Calculated properties

crystal & symmetry & theory & logarithmic volume derivative of the magnetic moment & bulk modulus under hydrostatic loading [GPa] \\
\hline
rhombohedral Zr4C2Bi & R-3m & r²SCAN & 2.90 & 122 \\
orthorhombic CrThB4 & Pbam & r²SCAN & 2.19 & 213 \\
ScCrB4 & Pbam & r²SCAN & 2.48 & 215 \\
hexagonal Cu3Mn2Ge & P63/mmc & r²SCAN & 0.43 & 122 \\
monoclinic BiBa3 & P21/m & r2SCAN+rVV10 & 0.07 & 14.1 \\
orthorhombic FeBi2SbO8 & Cmmm & r2SCAN+U & 0.08 & 162 \\
tetragonal Pt6CrV & P4/mmm & r²SCAN & 1.21 & 247 \\
hexagonal In3Ti2Zr3 & P63/mcm & r²SCAN & 1.82 & 104 \\
orthorhombic IrCo5 & Cmmm & r²SCAN & 0.61 & 209 \\
orthorhombic AgEu2Si3 & Fddd & r²SCAN & 0.02 & 62.7 \\